DFT results

orthorhombic Pd2IrTa in #38 by DFT-r2SCAN -> average partial charge on tantalum by Bader partitioning 1.68 e, average partial charge on iridium by Bader partitioning -0.80 e, average partial charge on palladium by Bader partitioning -0.44 e
tetragonal AlV2Ta in #123 by DFT-r2SCAN -> average partial charge on tantalum by Bader partitioning -0.35 e, average partial charge on vanadium by Bader partitioning 0.23 e, average partial charge on aluminum by Bader partitioning -0.10 e
monoclinic IrNiLa2 in #11 by DFT-r2SCAN -> average partial charge on lanthanum by Bader partitioning 1.29 e, average partial charge on nickel by Bader partitioning -0.89 e, average partial charge on iridium by Bader partitioning -1.69 e
rhombohedral Ag2NiCoLa6 in #148 by DFT-r2SCAN -> average partial charge on lanthanum by Bader partitioning 1.04 e, average partial charge on cobalt by Bader partitioning -1.50 e, average partial charge on nickel by Bader partitioning -1.45 e, average partial charge on silver by Bader partitioning -1.66 e
ThCo2Sn2 in P4/nmm by DFT-r2SCAN -> average partial charge on thorium by Bader partitioning 1.75 e, average partial charge on cobalt by Bader partitioning -0.56 e, average partial charge on tin by Bader partitioning -0.31 e
LiLaBi2 in P4/nmm by r2SCAN+rVV10 -> average partial charge on lithium by Bader partitioning 0.85 e, average partial charge on lanthanum by Bader partitioning 1.49 e, average partial charge on bismuth by Bader partitioning -1.17 e
hexagonal Rh6LaGe4 in #187 by DFT-r2SCAN -> average partial charge on lanthanum by Bader partitioning 1.58 e, average partial charge on rhodium by Bader partitioning -0.44 e, average partial charge on germanium by Bader partitioning 0.26 e
G-phase Al12Mn by DFT-r2SCAN -> average partial charge on manganese by Bader partitioning -1.97 e, average partial charge on aluminum by Bader partitioning 0.16 e
MnIn5I7 in Cm by r2SCAN+U+rVV10 -> average partial charge on manganese by Bader partitioning 1.15 e, average partial charge on indium by Bader partitioning 0.61 e, average partial charge on iodine by Bader partitioning -0.60 e
KNpB12 in Fm-3m by DFT-r2SCAN -> average partial charge on potassium by Bader partitioning 0.78 e, average partial charge on neptunium by Bader partitioning 1.97 e, average partial charge on boron by Bader partitioning -0.23 e
tetragonal ordered NbVGe0.5Si0.5 in #99 by DFT-r2SCAN -> average partial charge on niobium by Bader partitioning 0.88 e, average partial charge on vanadium by Bader partitioning 0.59 e, average partial charge on germanium by Bader partitioning -1.47 e, average partial charge on silicon by Bader partitioning -1.47 e
NdCrS3 in Pnma by DFT-r2SCAN -> average partial charge on neodymium by Bader partitioning 1.96 e, average partial charge on chromium by Bader partitioning 1.40 e, average partial charge on sulfur by Bader partitioning -1.12 e
monoclinic MnAg2SrBr8 in #10 by r2SCAN+U+rVV10 -> average partial charge on silver by Bader partitioning 0.62 e, average partial charge on strontium by Bader partitioning 1.58 e, average partial charge on manganese by Bader partitioning 1.39 e, average partial charge on bromine by Bader partitioning -0.53 e
tetragonal Cu2Sc3 in #123 by DFT-r2SCAN -> average partial charge on scandium by Bader partitioning 1.13 e, average partial charge on copper by Bader partitioning -1.62 e
Ba7Pd(BO3)6 in R-3 by DFT-r2SCAN -> average partial charge on barium by Bader partitioning 1.63 e, average partial charge on palladium by Bader partitioning 1.49 e, average partial charge on boron by Bader partitioning 2.39 e, average partial charge on oxygen by Bader partitioning -1.51 e
Na2CdF4 in Pbam by DFT-r2SCAN -> average partial charge on sodium by Bader partitioning 0.90 e, average partial charge on cadmium by Bader partitioning 1.47 e, average partial charge on fluorine by Bader partitioning -0.82 e
WMo in Cmme by DFT-r2SCAN -> average partial charge on tungsten by Bader partitioning -0.05 e, average partial charge on molybdenum by Bader partitioning 0.05 e
K2TiOS2 in C2/c by DFT-r2SCAN -> average partial charge on potassium by Bader partitioning 0.83 e, average partial charge on titanium by Bader partitioning 1.96 e, average partial charge on oxygen by Bader partitioning -1.14 e, average partial charge on sulfur by Bader partitioning -1.24 e
trigonal SnInPd4Sr2 in #164 by DFT-r2SCAN -> average partial charge on strontium by Bader partitioning 1.42 e, average partial charge on palladium by Bader partitioning -0.80 e, average partial charge on indium by Bader partitioning 0.25 e, average partial charge on tin by Bader partitioning 0.12 e
monoclinic Pd2CuF6 in #15 by r2SCAN+U+rVV10 -> average partial charge on copper by Bader partitioning 1.29 e, average partial charge on palladium by Bader partitioning 1.18 e, average partial charge on fluorine by Bader partitioning -0.61 e
orthorhombic OsNbTe4 in #31 by r2SCAN+rVV10 -> average partial charge on osmium by Bader partitioning -0.34 e, average partial charge on niobium by Bader partitioning 1.29 e, average partial charge on tellurium by Bader partitioning -0.24 e
rhombohedral AlIn2Au4Ba in #166 by DFT-r2SCAN -> average partial charge on barium by Bader partitioning 1.33 e, average partial charge on gold by Bader partitioning -1.06 e, average partial charge on indium by Bader partitioning 0.56 e, average partial charge on aluminum by Bader partitioning 1.78 e
tetragonal TcLa2O5 in #87 by DFT-r2SCAN -> average partial charge on lanthanum by Bader partitioning 2.19 e, average partial charge on technetium by Bader partitioning 1.78 e, average partial charge on oxygen by Bader partitioning -1.23 e
monoclinic KSF5 in #9 by DFT-r2SCAN -> average partial charge on potassium by Bader partitioning 0.93 e, average partial charge on sulfur by Bader partitioning 2.39 e, average partial charge on fluorine by Bader partitioning -0.66 e
hexagonal Al3RhNi2Hf3 in #189 by DFT-r2SCAN -> average partial charge on hafnium by Bader partitioning 1.55 e, average partial charge on nickel by Bader partitioning -2.42 e, average partial charge on rhodium by Bader partitioning -3.50 e, average partial charge on aluminum by Bader partitioning 1.23 e
YScTe3 in P21/m by r2SCAN+rVV10 -> average partial charge on yttrium by Bader partitioning 1.82 e, average partial charge on scandium by Bader partitioning 1.70 e, average partial charge on tellurium by Bader partitioning -1.17 e
hexagonal NiMgY in #189 by DFT-r2SCAN -> average partial charge on yttrium by Bader partitioning 1.46 e, average partial charge on magnesium by Bader partitioning 1.29 e, average partial charge on nickel by Bader partitioning -2.75 e
monoclinic C7H6AgF3N4O3S in #4 by r2SCAN+rVV10 -> average partial charge on fluorine by Bader partitioning -0.68 e
orthorhombic Al3PdHf3 in #63 by DFT-r2SCAN -> average partial charge on hafnium by Bader partitioning 1.12 e, average partial charge on palladium by Bader partitioning -2.50 e
Sc4ZnGa in C2/m by DFT-r2SCAN -> average partial charge on zinc by Bader partitioning -1.66 e, average partial charge on gallium by Bader partitioning -1.85 e
AgGa8Al2 in P4/mmm by DFT-r2SCAN -> average partial charge on silver by Bader partitioning -0.25 e, average partial charge on gallium by Bader partitioning -0.14 e, average partial charge on aluminum by Bader partitioning 0.70 e
cubic FeYF6 in #225 by r2SCAN+U -> average partial charge on yttrium by Bader partitioning 2.44 e, average partial charge on iron by Bader partitioning 2.20 e, average partial charge on fluorine by Bader partitioning -0.77 e